Calculated properties

We ran SevenNet-0 (machine-learned potential) on Ba₂ScTaO₆ (P4/mmm, #123) and found that its conventional cell volume is 144.3 Å³ and its number of atoms in the cell is 10.
When TlMg2OsO6 (P-1) is calculated with HSE06, the conventional cell volume is 239.8 Å³ and the number of atoms in the cell is 20.